Simulation summary

At the GGA-PBEsol level, Ag1 Cl6 Na1 Sr2 [R3] shows a lowest zone-centre optic mode frequency (negative when imaginary) of 50.75 cm⁻¹, an ε_∞ (isotropic average) of 2.968, a static refractive index n(0) averaged over directions of 1.723 and an extraordinary minus ordinary refractive index of -0.010. At the r²SCAN level, PtGe2 [Fm-3m] (on the lattice of PtSn2) shows a lowest zone-centre optic mode frequency (negative when imaginary) of 70.92 cm⁻¹. According to r²SCAN, Al1 Ir3 Ta1 [Cmcm] has a lowest zone-centre optic mode frequency (negative when imaginary) of 57.67 cm⁻¹. According to SevenNet-0 (machine-learned potential), La2 O6 Sc1 Y1 [P2₁/c] has a lowest zone-centre optic mode frequency (negative when imaginary) of 70.90 cm⁻¹. According to GGA-PBEsol, ordered Mg₀.₅Zn₀.₅Se [P4̄m2] (under 6 GPa pressure) has a lowest zone-centre optic mode frequency (negative when imaginary) of 51.30 cm⁻¹, a direction-averaged lattice contribution to the thermal conductivity at 300 K of 6.333 W m⁻¹ K⁻¹, a κ_L perpendicular to c at 300 K of 7.043 W m⁻¹ K⁻¹, a c-axis phonon thermal conductivity κ_ph at T = 300 K of 4.915 W m⁻¹ K⁻¹ and a directionally averaged lattice thermal conductivity at 300 K without isotope scattering of 6.502 W m⁻¹ K⁻¹. According to GGA-PBEsol, ordered Mg₀.₅Zn₀.₅S [I4̄2d] has a lowest zone-centre optic mode frequency (negative when imaginary) of 97.03 cm⁻¹, an ε_∞ (isotropic average) of 5.012, a static refractive index n(0) averaged over directions of 2.239 and an extraordinary minus ordinary refractive index of 0.017. According to GGA-PBEsol, BaGeP2 [I-42d] has a lowest zone-centre optic mode frequency (negative when imaginary) of 69.43 cm⁻¹. According to PET-MAD-S 1.6 (machine-learned potential), Al2 Ir3 Sc1 [P4/mmm] has a lowest zone-centre optic mode frequency (negative when imaginary) of 87.10 cm⁻¹. According to GGA-PBEsol, Br1 Cs3 F2 [P3̄m1] (cell parameters taken from Cs₃F₂Cl) has a lowest zone-centre optic mode frequency (negative when imaginary) of 43.36 cm⁻¹, an ε_∞ (isotropic average) of 2.681, a static refractive index n(0) averaged over directions of 1.637 and an extraordinary minus ordinary refractive index of 0.018. At the GGA-PBEsol level, In4 N3 P1 [Cm] shows a lowest zone-centre optic mode frequency (negative when imaginary) of 54.69 cm⁻¹. According to MACE-MPA-0 (machine-learned potential), Al1 Na1 O4 Zr1 [I4̄] has a lowest zone-centre optic mode frequency (negative when imaginary) of 119.7 cm⁻¹. At the PET-OMat-S (machine-learned potential) level, Ag1 Hf1 Pd2 [I4/mmm] shows a lowest zone-centre optic mode frequency (negative when imaginary) of 102.2 cm⁻¹. At the PET-OMat-S (machine-learned potential) level, Cr1 Ta4 W1 [P4/mmm] shows a lowest zone-centre optic mode frequency (negative when imaginary) of 46.72 cm⁻¹. According to rev-vdW-DF2, BeTe (beryllium telluride) [P3̄m1] has a lowest zone-centre optic mode frequency (negative when imaginary) of 37.76 cm⁻¹, a direction-averaged lattice contribution to the thermal conductivity at 300 K of 17.60 W m⁻¹ K⁻¹, a κ_L perpendicular to c at 300 K of 25.27 W m⁻¹ K⁻¹, a c-axis phonon thermal conductivity κ_ph at T = 300 K of 2.261 W m⁻¹ K⁻¹ and a directionally averaged lattice thermal conductivity at 300 K without isotope scattering of 18.90 W m⁻¹ K⁻¹. At the PET-OMat-S (machine-learned potential) level, Cd1 F6 Rh1 [R3̄] shows a lowest zone-centre optic mode frequency (negative when imaginary) of 97.75 cm⁻¹. According to GGA-PBEsol, ordered Sr₀.₅Ca₁.₅Ag₃In [R3m] has a lowest zone-centre optic mode frequency (negative when imaginary) of 53.61 cm⁻¹. At the r²SCAN level, Ag1 Cs1 F6 Hf1 [P312] shows a lowest zone-centre optic mode frequency (negative when imaginary) of 18.87 cm⁻¹, an ε_∞ (isotropic average) of 2.018, a static refractive index n(0) averaged over directions of 1.421 and an extraordinary minus ordinary refractive index of -0.048. According to PET-OMat-S (machine-learned potential), ordered ZnSe₀.₅Te₀.₅ [Pmc2₁] has a lowest zone-centre optic mode frequency (negative when imaginary) of 42.46 cm⁻¹. At the GGA-PBEsol level, ordered Mg₀.₅Cd₀.₂₅Zn₀.₂₅Se [P3m1] shows a lowest zone-centre optic mode frequency (negative when imaginary) of 29.47 cm⁻¹. At the r²SCAN level, Ag5 Sn1 [C2] shows a lowest zone-centre optic mode frequency (negative when imaginary) of 63.86 cm⁻¹. According to PET-MAD-S 1.6 (machine-learned potential), Au1 V1 [Pmma] has a lowest zone-centre optic mode frequency (negative when imaginary) of 75.96 cm⁻¹. At the MACE-MPA-0 (machine-learned potential) level, Co2 Ge1 Mg1 [P4/mmm] shows a lowest zone-centre optic mode frequency (negative when imaginary) of 118.1 cm⁻¹. At the rev-vdW-DF2 level, Hg3 S1 Te2 [Imm2] shows a lowest zone-centre optic mode frequency (negative when imaginary) of 18.17 cm⁻¹. At the PET-MAD-S 1.6 (machine-learned potential) level, cinnabar cadmium telluride ((101̄0)-plane biaxial strain: +2.4%) shows a lowest zone-centre optic mode frequency (negative when imaginary) of 30.04 cm⁻¹.